DFT results

## cubic KCdF3 (Pm-3m)
vdW-DF3-opt2 results
cell volume V (5 atoms): 85.15 Å³
volume per atom: 17.03 Å³

## Fe2OS (R3m, #160)
PBE results
conventional cell volume (hexagonal axes, 12 atoms): 140.8 Å³
volume per atom: 11.73 Å³

## Ni4W3 (I4/mmm, #139)
r2SCAN results
unit cell volume: 179.6 Å³
number of formula units Z: 2
volume per atom: 12.83 Å³

## Rb4O15 (P1, #1)
r2SCAN results
unit cell volume (19 atoms): 331.0 Å³